DFT results

## TiRh2Al3 (Pm)
r2SCAN+SOC results
unit cell volume: 87.40 Å³
number of atoms in the cell: 6

## AgAu2VSe4 (P-42m)
AM05+U results
unit cell volume (Z = 1): 218.4 Å³
volume per atom: 27.30 Å³